Computed values

1. Zr2CN in R-3m, rhombohedral: r2SCAN conventional cell volume (hexagonal axes, Z = 3) 151.1 Å³
2. ordered Sr0.75Ca0.25O in Pm-3m, cubic: rSCAN conventional cell volume (8 atoms) 131.2 Å³, volume per atom 16.40 Å³
3. Zn3CdHg2S6 in P1: PBEsol conventional cell volume (Z = 1) 263.1 Å³
4. NaTaSb2 in R-3m, rhombohedral: r2SCAN+rVV10 conventional cell volume (hexagonal axes) 291.2 Å³, number of atoms in the cell 12